[r²SCAN+rVV10] Cs2AmBr5 (No. 62): Am local moment = 5.82 μB
[DFT (r2SCAN)] Ba2Eu(AsO4)2 (R-3m): Eu local moment = 6.84 μB
[DFT (r2SCAN)] EuScGe2O7 (No. 5): Eu local moment = 5.93 μB
[DFT (r2SCAN)] K3Li2RhF9 (No. 164): Rh local moment = 0.58 μB
[r²SCAN+U+rVV10] KMoH2Cl8 (No. 2): Mo local moment = 0.76 μB
[DFT (r2SCAN)] ZrVFe (No. 74): Zr local moment = -0.19 μB, V local moment = -1.11 μB, Fe local moment = 2.26 μB
[r²SCAN+U] NaLi2TiCl6 (P1): Ti local moment = 0.84 μB
[r²SCAN+U] Cs3K2NpF9 (P-3m1): Np local moment = 2.57 μB
[DFT (r2SCAN)] Ta6MnFe5 (No. 71): Mn local moment = 0.12 μB
[DFT (r2SCAN)] Hf2MoMn3 (R-3m): Hf local moment = -0.48 μB, Mo local moment = -0.64 μB, Mn local moment = 2.17 μB
[r²SCAN+U+rVV10] Ti3SCl7 (No. 143): Ti local moment = 0.81 μB
[DFT (r2SCAN)] Prussian blue analogue CsMnCr(CN)6: Mn local moment = 4.20 μB, Cr local moment = -2.21 μB, C local moment = 0.03 μB
[DFT (r2SCAN)] Fe2PdPt6 (No. 12): Fe local moment = 3.50 μB, Pd local moment = 0.27 μB